Computed values

monoclinic AsLa$_6$Pt$_2$Se$_3$ (space group C2/m) | r2SCAN+rVV10 | unscreened Drude plasma energy 1.62 eV | lowest unscreened intraband plasma energy over electric-field directions 1.21 eV | lowest bulk plasmon energy 11.64 eV | solar energy absorption of an opaque layer 63 % | VLT (10 nm film) 65 % | hyperbolic bandwidth 0.00 eV
orthorhombic La$_2$Pt$_3$ (space group Immm) | r2SCAN | unscreened Drude plasma energy 4.39 eV | lowest unscreened intraband plasma energy over electric-field directions 3.65 eV | lowest bulk plasmon energy 11.24 eV | solar energy absorption of an opaque layer 48 % | VLT (10 nm film) 32 % | hyperbolic bandwidth 0.00 eV
Ba2ZnIn (space group P4/mmm) | r2SCAN | unscreened Drude plasma energy 3.39 eV | lowest unscreened intraband plasma energy over electric-field directions 2.91 eV | lowest bulk plasmon energy 8.57 eV | plasmonic figure of merit −ε′/ε″ at 633 nm 0.49 | solar energy absorption of an opaque layer 37 % | VLT (10 nm film) 37 %
orthorhombic ordered Hf$_{0.125}$Zr$_{0.625}$Ti$_{0.25}$ (space group Immm) | r2SCAN | unscreened Drude plasma energy 2.77 eV | lowest unscreened intraband plasma energy over electric-field directions 2.41 eV | lowest bulk plasmon energy 16.37 eV | plasmonic figure of merit −ε′/ε″ at 633 nm 0.17 | solar energy absorption of an opaque layer 38 % | VLT (10 nm film) 20 %
Sr2AuAl (space group P21/m) | r2SCAN | unscreened Drude plasma energy 3.38 eV | lowest unscreened intraband plasma energy over electric-field directions 1.79 eV | lowest bulk plasmon energy 8.95 eV | plasmonic figure of merit −ε′/ε″ at 633 nm 0.72 | solar energy absorption of an opaque layer 40 % | VLT (10 nm film) 50 %
orthorhombic Ge$_5$Rh$_3$Sr$_2$ (space group Ibam) | r2SCAN | unscreened Drude plasma energy 2.57 eV | lowest unscreened intraband plasma energy over electric-field directions 2.41 eV | lowest bulk plasmon energy 15.61 eV | plasmonic figure of merit −ε′/ε″ at 633 nm 0.05 | solar energy absorption of an opaque layer 45 % | VLT (10 nm film) 31 %
orthorhombic InSr$_4$Zn$_3$ (space group Pmm2) | r2SCAN | unscreened Drude plasma energy 3.48 eV | lowest unscreened intraband plasma energy over electric-field directions 1.98 eV | lowest bulk plasmon energy 10.25 eV | plasmonic figure of merit −ε′/ε″ at 633 nm 0.80 | solar energy absorption of an opaque layer 38 % | VLT (10 nm film) 47 %
tetragonal B$_2$CaRhRu (space group I$\bar{4}$m2) | r2SCAN | unscreened Drude plasma energy 4.11 eV | lowest unscreened intraband plasma energy over electric-field directions 2.79 eV | lowest bulk plasmon energy 14.48 eV | solar energy absorption of an opaque layer 61 % | VLT (10 nm film) 35 % | hyperbolic bandwidth 0.00 eV
cubic AuRhTa$_6$ (space group Pm$\bar{3}$) | r2SCAN | unscreened Drude plasma energy 3.16 eV | lowest bulk plasmon energy 18.41 eV | plasmonic figure of merit −ε′/ε″ at 633 nm 0.03 | solar energy absorption of an opaque layer 34 % | VLT (10 nm film) 12 % | average interband ε₂ between 800 and 2500 nm 59
tetragonal Au$_2$BaGe$_2$ (space group I4/mmm) | r2SCAN | unscreened Drude plasma energy 5.89 eV | lowest unscreened intraband plasma energy over electric-field directions 3.87 eV | lowest bulk plasmon energy 11.57 eV | plasmonic figure of merit −ε′/ε″ at 633 nm 0.74 | solar energy absorption of an opaque layer 36 %
monoclinic Ga$_2$Ge$_4$La$_3$ (space group C2/m) | r2SCAN | unscreened Drude plasma energy 3.66 eV | lowest unscreened intraband plasma energy over electric-field directions 2.88 eV | lowest bulk plasmon energy 13.27 eV | solar energy absorption of an opaque layer 46 % | VLT (10 nm film) 27 % | hyperbolic bandwidth 0.00 eV
tetragonal Cu$_2$SnZr$_2$ (space group P4/mbm) | r2SCAN | unscreened Drude plasma energy 2.19 eV | lowest unscreened intraband plasma energy over electric-field directions 2.06 eV | lowest bulk plasmon energy 15.74 eV | solar energy absorption of an opaque layer 45 % | VLT (10 nm film) 23 % | hyperbolic bandwidth 0.00 eV